DFT results

Task: estimate the r²SCAN with HSE06 band edges result for ZrRu on AlN(000-1) (remark: this method failed its lab check).
Answer: electron barrier 2.25 eV and hole barrier 3.36 eV

Q: What does r²SCAN with HSE06 band edges give for SiGe(110) contacted by NbIr3 (remark: this method failed its lab check)?
A: The electron barrier is 0.79 eV and the hole barrier is 0.24 eV.

Q: What does r²SCAN+rVV10 with HSE06 band edges give for a cubic ScRh3(110) contact to cubic ScAuSn(110) (remark: this method failed a lab check: a barrier's change between two metals on one substrate)?
A: The electron barrier is 0.33 eV and the hole barrier is -0.18 eV.

Task: estimate the r²SCAN with HSE06 band edges result for Zr2Pd on AlN(000-1) (remark: this method failed its lab check).
Answer: electron barrier 0.65 eV and hole barrier 4.96 eV

Task: estimate the r²SCAN+rVV10 with HSE06 band edges result for monolayer SnSe on NbS2 (remark: this method failed a lab check: a barrier's change between two contacts, against spectra).
Answer: electron barrier 1.539 eV and hole barrier 0.006 eV

Q: What does r²SCAN+rVV10 with HSE06 band edges give for TiAl(101) on Hf-ended SrHfO3(101) (orthorhombic perovskite structure)?
A: The electron barrier is 1.78 eV.

Q: What does r²SCAN+rVV10 with HSE06 band edges give for Cmcm Hf3AlN(010) on Fm-3m RbBr(100) (remark: this method failed a lab check: a barrier's change between two metals on one substrate)?
A: The electron barrier is 0.767 eV and the hole barrier is 4.59 eV.

Q: What does r²SCAN with HSE06 band edges give for InAs(110) contacted by VP4 (remark: this method failed its lab check)?
A: The electron barrier is -0.51 eV and the hole barrier is 0.76 eV.

Task: estimate the r²SCAN+rVV10 with HSE06 band edges result for a hexagonal La(0001) contact to rhombohedral MgTiO3(0001) (remark: this method failed a lab check: a barrier's change between two metals on one substrate).
Answer: electron barrier 0.579 eV and hole barrier 4.69 eV

Task: estimate the r²SCAN+rVV10 with HSE06 band edges result for a cubic Al(111) contact to tetragonal AgAlTe2(110) (remark: this method failed a lab check: a barrier's change between two metals on one substrate).
Answer: electron barrier 1.03 eV and hole barrier 0.930 eV

Q: What does r²SCAN with HSE06 band edges give for c-BN(001) contacted by Yb3Ge5 (remark: this method failed its lab check)?
A: The electron barrier is 3.37 eV and the hole barrier is 2.41 eV.

Q: What does r²SCAN with HSE06 band edges give for MoN on GaP(001) (remark: this method failed a lab check: a barrier's change between two contacts on one III–V crystal; this method failed a lab check: a barrier's change between two nitrides or other such compounds on Si or Ge)?
A: The electron barrier is 1.02 eV and the hole barrier is 1.21 eV.

Task: estimate the r²SCAN+rVV10 with HSE06 band edges result for a cubic PrHg(110) contact to rhombohedral Ba3W2O9(11-23) (remark: this method failed a lab check: a barrier's change between two metals on one substrate; 4f levels left out).
Answer: electron barrier 0.44 eV and hole barrier 4.49 eV

Task: estimate the r²SCAN+rVV10 with HSE06 band edges result for the wurtzite-structured ZnO(10−10)–Mo(110) interface.
Answer: electron barrier -0.115 eV

Task: estimate the r²SCAN+rVV10 with HSE06 band edges result for P4/mmm FePt(001) on Fd-3m ZnCr2O4(100) (remark: this method failed a lab check: a barrier's change between two metals on one substrate).
Answer: electron barrier 2.24 eV and hole barrier 2.02 eV

Task: estimate the r²SCAN with HSE06 band edges result for Si(110) contacted by Cr3Si, with segregated Ba (remark: this method failed its lab check).
Answer: electron barrier 0.10 eV and hole barrier 1.02 eV

Task: estimate the r²SCAN+rVV10 with HSE06 band edges result for a tetragonal In(101) contact to trigonal Se(10-10) (remark: this method failed a lab check: a barrier's change between two metals on one substrate).
Answer: electron barrier 1.23 eV and hole barrier 0.349 eV

Task: estimate the r²SCAN result for H_i at the Pt(001)/GaAs(001) interface (1.56×10¹⁴ cm⁻²) (remark: an idealized interface; this method failed its lab check on Si and Ge).
Answer: electron barrier 0.58 eV and hole barrier 0.38 eV

Task: estimate the r²SCAN+rVV10 with HSE06 band edges result for Ni(001) on Al2O3(11−20) (corundum structure).
Answer: electron barrier 3.43 eV
In the lab, Ni on Al2O3 (amorphous) shows a Schottky barrier for electrons of 3.5 eV (ALD film on (100) Si, not crystallized, internal photoemission).

Q: What does r²SCAN+rVV10 with HSE06 band edges give for a hexagonal Zr5Al3C(10-10) contact to cubic Ca3SnO(110) (remark: this method failed a lab check: a barrier's change between two metals on one substrate)?
A: The electron barrier is 0.34 eV and the hole barrier is -0.09 eV.

Task: estimate the r²SCAN+rVV10 with HSE06 band edges result for a cubic Fe3Si(100) contact to orthorhombic AlInN2(100) [wurtzite (11-20)] (remark: this method failed a lab check: a barrier's change between two metals on one substrate).
Answer: electron barrier 0.75 eV and hole barrier 1.76 eV

Task: estimate the r²SCAN+rVV10 with HSE06 band edges result for a cubic V(111) contact to hexagonal WS2(0001) (remark: this method failed a lab check: a barrier's change between two metals on one substrate).
Answer: electron barrier 0.626 eV and hole barrier 0.878 eV

Task: estimate the r²SCAN with HSE06 band edges result for Ru on α-Ga2O3(0001) (remark: this method failed its lab check).
Answer: electron barrier 1.43 eV and hole barrier 3.19 eV

Task: estimate the r²SCAN+rVV10 with HSE06 band edges result for the rhombohedral oxyfluoride-structured YOF(0001)–Pb(111) interface.
Answer: electron barrier 2.86 eV

Q: What does r²SCAN+rVV10 with HSE06 band edges give for a hexagonal Nb3S4(10-10) contact to cubic SrZrO3(110) (remark: this method failed a lab check: a barrier's change between two metals on one substrate)?
A: The electron barrier is 1.08 eV and the hole barrier is 3.77 eV.

Task: estimate the r²SCAN+rVV10 with HSE06 band edges result for a tetragonal Sn(100) contact to tetragonal GeO2(110) (remark: this method failed a lab check: a barrier's change between two metals on one substrate).
Answer: electron barrier 0.53 eV and hole barrier 3.22 eV

Task: estimate the r²SCAN+rVV10 with HSE06 band edges result for a cubic TbMg(110) contact to orthorhombic BaCu2Se2(001) (remark: this method failed a lab check: a barrier's change between two metals on one substrate; 4f levels left out).
Answer: electron barrier 0.54 eV and hole barrier 1.14 eV

Q: What does r²SCAN+rVV10 with HSE06 band edges give for a cubic Ba3SnO(100) contact to orthorhombic AlO2H(100) (remark: this method failed a lab check: a barrier's change between two metals on one substrate)?
A: The electron barrier is 1.91 eV and the hole barrier is 5.94 eV.

Task: estimate the r²SCAN+rVV10 with HSE06 band edges result for the monolayer GaS/ZrC(100) interface (remark: this method failed a lab check: a barrier's change between two contacts, against spectra).
Answer: electron barrier 0.439 eV and hole barrier 2.835 eV

Q: What does r²SCAN with HSE06 band edges give for InAs(110) contacted by NbC (remark: this method failed a lab check: a barrier's change between two contacts on one III–V crystal; this method failed a lab check: a barrier's change between two nitrides or other such compounds on Si or Ge)?
A: The electron barrier is -0.45 eV and the hole barrier is 0.70 eV.

Task: estimate the r²SCAN+rVV10 with HSE06 band edges result for a rhombohedral SrSn2As2(0001) contact to InSe(0001) (P-6m2) (remark: this method failed a lab check: a barrier's change between two metals on one substrate).
Answer: electron barrier -0.42 eV and hole barrier 1.52 eV

Task: estimate the r²SCAN+rVV10 with HSE06 band edges result for the monolayer PdSe2/VS2 interface (remark: this method failed a lab check: a barrier's change between two contacts, against spectra).
Answer: electron barrier 1.62 eV and hole barrier 0.625 eV